{"formula": "cobalt gallium chloride CoGa₂Cl₈", "sg": "No. 15", "xc": "r²SCAN+U+rVV10", "atomic volume [Å³ per atom]": 24.8}
{"formula": "trigonal LaSc₃B₄O₁₂", "xc": "r2SCAN", "remark": "signs depend on the cell's orientation", "piezoelectric constant d11 [pC/N]": -15.5, "piezoelectric constant d14 [pC/N]": 33.2}
{"formula": "rubidium barium thallium iodide RbBa₂TlI₆", "sg": "No. 146", "xc": "r²SCAN+D4", "atomic volume [Å³ per atom]": 53.3}
{"formula": "Sr2Pt3AgIn4", "sg": "P-4m2", "xc": "r2SCAN", "unscreened free-carrier plasma energy ħω_p [eV]": 4.56, "smallest principal Drude plasma energy ħω_p [eV]": 3.60, "lowest plasmon energy ħω_pl [eV]": 10.41, "Q_LSP (−ε′/ε″) at 633 nm": 0.70, "solar absorptance of an opaque sample [%]": 32, "luminous transmittance of a 10 nm thick film [%]": 34}
{"formula": "intermetallic Ca₃ScZn₄", "sg": "No. 123", "xc": "r2SCAN", "unscreened free-carrier plasma energy ħω_p [eV]": 4.60, "smallest principal Drude plasma energy ħω_p [eV]": 3.13, "lowest plasmon energy ħω_pl [eV]": 11.99, "Q_LSP (−ε′/ε″) at 633 nm": 0.35, "solar absorptance of an opaque sample [%]": 36, "luminous transmittance of a 10 nm thick film [%]": 39}
{"formula": "Al₂Si₂O₇", "sg": "No. 12", "xc": "r2SCAN", "principal EFG component Vzz at the Al site [×10²¹ V/m²]": 2.30, "Al-site field-gradient asymmetry parameter": 0.20, "size of the Al NMR quadrupolar coupling CQ [MHz]": 8.16, "maximum aluminum nuclear quadrupole resonance (NQR) frequency [MHz]": 2.43, "principal EFG component Vzz at the Si site [×10²¹ V/m²]": 2.32, "Si-site field-gradient asymmetry parameter": 0.03}
{"formula": "intermetallic InGa₂Al", "sg": "No. 166", "xc": "mBEEF", "atomic volume [Å³ per atom]": 19.6}
{"formula": "half-Heusler YPdSb", "sg": "F-43m", "case": "Ge on Sb's site, in the growth that favours it most", "xc": "r²SCAN with HSE06 band edges", "E_form (EF at midgap) [eV]": 0.20}
{"formula": "BeMg₃SeTe₃", "sg": "No. 25", "xc": "r2SCAN", "wavenumber of the lowest-lying optical phonon at the Brillouin zone centre (negative if imaginary) [cm⁻¹]": 54.49}
{"formula": "intermetallic LaRhNiZn", "sg": "No. 160", "xc": "LDA", "atomic volume [Å³ per atom]": 17.9}
{"formula": "tin mercury selenide SnHgSe₂", "sg": "No. 160", "case": "freestanding sheet, 3L", "xc": "LDA", "cleaving energy [J/m^2]": 0.34}
{"formula": "Na2KPS4", "sg": "I-42m", "case": "on the lattice of Na2TlPS4", "xc": "r2SCAN", "remark": "without LO-TO splitting", "ω_max(Γ) [cm⁻¹]": 535}